At the DFT-r2SCAN level, strontium pentafluoroaluminate (C2/c, no. 15) shows an Al 3p PDOS per atom integrated over occupied states of 0.5, a centre of gravity of the occupied Al 3p states with respect to the top of the valence band of -3.00 eV, a F 2p PDOS per atom integrated over occupied states of 5.7 and a centre of gravity of the occupied F 2p states with respect to the top of the valence band of -1.62 eV.
According to DFT-r2SCAN, ferroelectric tin hexathiohypodiphosphate has a heat of formation of -0.41 eV per atom.
According to DFT-r2SCAN, neutral V_O (2-fold site) in alpha-ferrous sulphate (36-atom cell) has a total spin moment m_s of the cell of 24 μB and a maximum site-projected spin moment of 3.552 μB.
According to MACE-MPA-0 (machine-learned potential), CdMnCr4Se8 (F-43m) (remark: without LO-TO splitting) has a highest-frequency Γ mode without LO–TO splitting of 269 1/cm.
At the DFT-r2SCAN level, Rb2Ti(BO3)2 (R-3m, no. 166) shows a volume per atom of 12.9 Å^3/atom.
According to r2SCAN+rVV10, a film of discandium carbide (0001) [P-3m1] on NaErS2(10-14) [R-3m] has a minimum distance across the interface d_min of 2.64 angstrom and an interfacial dipole of 1.47 eV.
According to r2SCAN+rVV10, C10H10Cu3N4O12 (P2_1/c, no. 14) has a Cu 3d PDOS per atom integrated over occupied states of 9.2, a centre of gravity of the occupied Cu 3d states with respect to the top of the valence band of -1.95 eV, a C 2p PDOS per atom integrated over occupied states of 2.4, a centre of gravity of the occupied C 2p states with respect to the top of the valence band of -5.62 eV, an O 2p PDOS per atom integrated over occupied states of 4.8 and a centre of gravity of the occupied O 2p states with respect to the top of the valence band of -4.15 eV.
At the SG4 level, Cr3Ge (Pm-3n) (-3% biaxial strain in the (001) plane) shows a minimum optical phonon frequency ω_min at the Γ point (imaginary modes negative) of 159.1 1/cm.
At the DFT-PBEsol level, Hf2GaSb3 (P-4m2, no. 115) shows a heat of formation of -0.52 eV per atom.
According to DFT-r2SCAN, V3Mn6C (I4/mmm, no. 139) has a density ρ of 6.40 g/cm3, an energy relative to competing phases of 56 meV per atom, an energy of cohesion of 4.28 eV per atom and a density of states at the Fermi level of 0.50 per eV per atom.
According to r2SCAN+U, a random alloy of ZnV0.5Al1.5O4 (I41/amd) has a mean first-shell distance R for V–O pairs of 2.01 angstrom and a mean first-shell distance R for Al–O pairs of 1.92 angstrom.
At the r2SCAN+U level, NbVO4 (C2/m, no. 12) shows an energy above the convex hull of 0.0 meV per atom and a density ρ of 4.49 g/cm3.
According to DFT-HSE06, SnVSbO6 (P-31c, no. 163) has a calculated min. direct gap of 1.99 eV and a calculated SOC-corrected band gap of 2.00 eV.
According to DFT-HSE06, 6H-Ba4Sb2O9 has a calculated min. direct gap of 4.70 eV, a calculated SOC-corrected band gap of 4.70 eV and a calculated minimum direct band gap with spin-orbit coupling of 4.70 eV.
At the DFT-r2SCAN level, the (101) surface of ScRh4In3 (I4/mmm) (ending in In over Rh and Sc) shows a work function Φ of 4.24 eV.
According to DFT-r2SCAN, LaCu2Zn9 (I41/amd) has an unscreened Drude plasma energy of 3.78 eV, a smallest principal value of unscreened ħω_p of 3.20 eV, a lowest plasmon frequency of 12.45 eV, a plasmonic figure of merit −ε′/ε″ at 633 nm of 0.27, a solar absorptivity of the opaque material of 34 % and a visible light transmittance of a 10 nm film of 14 %.